Simulation summary

| formula | symmetry | functional | result |
|---|---|---|---|
| GdSn₂₂NbO₄₈ | Cmm2 | DFT (r2SCAN) | shear modulus 95 GPa; Young's modulus of elasticity 247 GPa |
| Sr₃B₂N₄ | P2₁2₁2₁ | DFT (r2SCAN) | shear modulus 32 GPa; Young's modulus of elasticity 83 GPa |
| Sc2CuAg | P4/mmm | DFT (r2SCAN) | shear modulus 37.8 GPa; Young's modulus of elasticity 99.8 GPa; Poisson's ratio σ 0.32; density 5.89 g/cm³; bulk modulus 92.0 GPa; universal anisotropy index (5G_V/G_R + K_V/K_R − 6) 0.52 |
| FrIBr₂ | R3̄m | r2SCAN+rVV10 | shear modulus 7.4 GPa; Young's modulus of elasticity 18.9 GPa; Poisson's ratio σ 0.28; density 5.35 g/cm³; bulk modulus 14.0 GPa; universal anisotropy index (5G_V/G_R + K_V/K_R − 6) 2.4 |